Computed values

formula  space group  case  theory  remark  result
amorphous La₅₀Ni₄₄P₆  -  -  r2SCAN meta-GGA  a learned potential made the glass; this method failed its lab check  total thermal conductivity (T = 600 K) 7.35 W/(m K)
DyMo₆S₈ Chevrel phase  -  -  r2SCAN meta-GGA  -  Vzz(Mo) 3.68 ×10²¹ V/m²; asymmetry parameter of the electric field gradient at Mo 0.78; Mo NQCC (absolute value) 1.96 MHz; maximum molybdenum nuclear quadrupole resonance (NQR) frequency 0.537 MHz
Li₂PdO₂ (lithium palladium oxide)  Immm  missing oxygen atom  DD-RSH-CAM  -  transition level ε(0/+) measured from the VBM 1.40 eV; transition level ε(0/+) measured down from the CBM 3.45 eV; transition level ε(-/0) measured from the VBM 3.24 eV; transition level ε(-/0) measured down from the CBM 1.61 eV
BaPd₃In intermetallic  Imma  -  r2SCAN meta-GGA  -  ħω_p (intraband, unscreened) 3.33 eV; minimum principal-axis bare plasma energy ħω_p,min 3.01 eV; position of the lowest plasmon resonance 8.44 eV; solar absorptance αs (opaque) 46 %; VLT (10 nm film) 25 %; hyperbolic bandwidth 0.00 eV